NaSbTeO6 (P312, no. 149) was studied in r2SCAN, where its volume of the unit cell (9 atoms) equals 120.9 Å³ and its volume per atom equals 13.43 Å³. Within PBEsol, RaCaScPO6 (F-43m) is found to have a volume of the unit cell (Z = 4) of 462.5 Å³ and a volume per atom of 11.56 Å³.